Crystal & Space group & Functional & Remark & ω_max(Γ) [1/cm] \\
\hline
Ti₂N₂O & No. 139 & GGA-PBEsol & without LO-TO splitting & 773 \\